Calculations on GeV$_{3}$OS$_{4}$ (P$\bar{1}$) with r²SCAN+rVV10 (remark: the magnetic order is undecided) yield a magnetic moment of 2.75 μB/formula unit.
Calculations on PdCa$_{2}$Na$_{7}$ (P4/mmm) with r2SCAN meta-GGA yield a net moment of 0.00 μB/formula unit.
With HSE06 hybrid DFT, we obtain for Rh$_{2}$SrBa$_{3}$O$_{9}$ (P$\bar{3}$m1) a net moment of 4.00 μB/formula unit.
With r2SCAN meta-GGA, we obtain for Fe$_{2}$LuSi$_{2}$ (I4/mmm) a total magnetic moment of 4.94 μB/formula unit.
With r2SCAN meta-GGA, we obtain for Au$_{3}$Lu (Pmmn) a net magnetic moment of 0.00 μB/formula unit.
With r2SCAN meta-GGA, we obtain for Ni$_{5}$Mn$_{2}$Fe$_{3}$ (P3m1) (remark: another spin order may be lower) a magnetic moment of 17.73 μB/formula unit.
With r2SCAN meta-GGA, we obtain for Y6Se9S2 (Pm) a net magnetic moment of 0.00 μB per formula unit.
Calculations on CrLiNa$_{2}$F$_{6}$ (P2$_{1}$/c) with r²SCAN+U yield a total magnetic moment of 3.0 μB/formula unit.
Calculations on RhO$_{2}$ (P$\bar{3}$m1) with r2SCAN meta-GGA (remark: the magnetic order is undecided) yield a total magnetic moment of 0.00 μB per formula unit.
With GGA-PBE, we obtain for MnFe2Pt4Ni5 (Pmmm) (remark: another spin order may be lower) a net moment per formula unit of 14.21 μB.
With r²SCAN+U, we obtain for CaMnTi2O6 (R3) a magnetic moment per formula unit of 0.00 μB.
With DFT-LDA, we obtain for Pd$_{2}$Co$_{3}$Fe$_{2}$ (C2/m) (remark: another spin order may be lower) a magnetic moment of 10.95 μB/formula unit.
Calculations on Cr$_{4}$GaNaS$_{8}$ (F$\bar{4}$3m) with r2SCAN meta-GGA yield a magnetic moment per formula unit of 0.00 μB.
Calculations on Ga$_{2}$Cs$_{2}$TeSe$_{3}$ (P1) with r2SCAN meta-GGA yield a magnetic moment per formula unit of 0.00 μB.
Calculations on BaSnSb2S6 (P-31c) with r2SCAN meta-GGA yield a net magnetic moment of 0.00 μB/formula unit.
With r2SCAN meta-GGA, we obtain for Na3RuO3 (Cmcm) a net magnetic moment of 0.00 μB per formula unit.